Calculated properties

Ga12Mn (space group No. 204); DFT-PBEsol; volume 15.9 A^3/atom